V4InC2P [P-6m2]; r2SCAN meta-GGA; C 2p electron count per atom (filled states): 3.3; centre of gravity of the occupied C 2p states with respect to the Fermi energy: -4.60 eV; P 3p electron count per atom (filled states): 3.6; centre of gravity of the occupied P 3p states with respect to the Fermi energy: -4.54 eV
intermetallic La4Ir2Au [No. 62]; r2SCAN meta-GGA; Au 5d electron count per atom (filled states): 9.6; centre of gravity of the occupied Au 5d states with respect to the Fermi energy: -4.78 eV
CoNa2GeO4 [No. 7]; r2SCAN+U; O 2p electron count per atom (filled states): 5.2; VBM-referenced center of mass of the occupied O 2p partial DOS: -2.95 eV
lanthanum chromium carbide La3Cr2C6 [No. 176]; r2SCAN meta-GGA; La 5d electron count per atom (filled states): 1.9; VBM-referenced center of mass of the occupied La 5d partial DOS: -3.02 eV; La 4f electron count per atom (filled states): 0.2; VBM-referenced center of mass of the occupied La 4f partial DOS: -1.96 eV; Cr 3d electron count per atom (filled states): 4.9; VBM-referenced center of mass of the occupied Cr 3d partial DOS: -2.12 eV